DD-r²SCANH gives PdCsO₆Br [#149] (+2.25% biaxial strain in the (11-20) plane, other dimensions held) a calculated E_gap of 3.7 eV. DFT-HSE06 gives BiAuO₄ [#82] a calculated E_gap of 1.8 eV. MS-B86bl predicts that CaZnPH [P63mc] has a calculated E_gap of 1.3 eV. r²SCAN+U+rVV10 predicts that CrTl₃Rb₃Cl₈ [#12] has a calculated E_gap of 1.6 eV.